DFT results

r2SCAN predicts that La2Ni17 (R-3m) has a unit cell volume (hexagonal axes) of 727.3 Å³ and a number of atoms in the cell of 57.

SevenNet-l3i5 (machine-learned potential) predicts that RuCoZnGe (F-43m) has a unit cell volume of 207.0 Å³ and a number of atoms in the cell of 16.

r2SCAN+SOC predicts that Ga5N2As3 (R3m) has a unit cell volume (hexagonal axes, 30 atoms) of 539.0 Å³ and a volume per atom of 17.97 Å³.

revPBE+U predicts that PZT 50/50 (R3m) has a unit cell volume (hexagonal axes) of 426.1 Å³ and a number of atoms in the cell of 30.

N12 predicts that TlGa3Te4S4 (P1) has a unit cell volume of 322.0 Å³ and a number of formula units Z of 1.

r2SCAN predicts that SrMn2Si2 (I4/mmm) has a unit cell volume of 190.3 Å³, a number of formula units Z of 2 and a volume per atom of 19.03 Å³.

vdW-DF-C09 predicts that CuHg2InSe4 (I-4) has a unit cell volume (Z = 2) of 432.9 Å³ and a volume per atom of 27.06 Å³.

r2SCAN+D3(BJ)-ATM gives zinc zirconate (Pnma) a unit cell volume (20 atoms) of 227.7 Å³.

PBE predicts that corundum (aluminum oxide) has a unit cell volume (hexagonal axes) of 264.1 Å³ and a number of formula units Z of 6.

r2SCAN+D3(BJ) predicts that PbGeBr6 (P312) has a unit cell volume of 278.5 Å³ and a number of formula units Z of 1.

r2SCAN gives Mo2PdB3 (Cmcm) a unit cell volume of 247.2 Å³, a number of formula units Z of 4 and a volume per atom of 10.30 Å³.

PBEsol predicts that MgBe (Pmma) has a unit cell volume (Z = 2) of 58.50 Å³.

PBEsol gives AgIn (Cmcm) a unit cell volume (8 atoms) of 162.4 Å³.

PBEsol gives Nb4O5 (P42/nmc) a unit cell volume of 209.7 Å³, a number of atoms in the cell of 18 and a volume per atom of 11.65 Å³.

r2SCAN+D3(BJ) gives iodine monofluoride (Cmcm) a unit cell volume (8 atoms) of 230.9 Å³.

PBEsol predicts that W2MoO9 (P-3m1) has a unit cell volume (12 atoms) of 164.9 Å³ and a volume per atom of 13.74 Å³.

HSEsol predicts that CaSc2O4 (Cmcm) has a unit cell volume of 322.8 Å³, a number of formula units Z of 4 and a volume per atom of 11.53 Å³.

rVV10 predicts that SnIn2Se4 (R-3m) has a unit cell volume (hexagonal axes, Z = 3) of 568.8 Å³.

HSE06+D3 gives Sn(PF6)2 (Pa-3) a unit cell volume of 790.8 Å³ and a number of atoms in the cell of 60.

HSE12 gives AgCuIn2 (P-6m2) a unit cell volume of 78.03 Å³ and a number of atoms in the cell of 4.

r2SCAN+U predicts that CuMgCoO3 (P21/m) has a unit cell volume (Z = 8) of 466.1 Å³ and a volume per atom of 9.710 Å³.

PBE predicts that AgAu3Cd4Sb4 (P-43m) has a unit cell volume of 297.9 Å³, a number of atoms in the cell of 12 and a volume per atom of 24.82 Å³.

r2SCAN gives antifluorite magnesium germanide a unit cell volume of 256.8 Å³ and a number of formula units Z of 4.

r2SCAN gives TiNi10B3 (Fm-3m) a unit cell volume (112 atoms) of 1111 Å³ and a volume per atom of 9.920 Å³.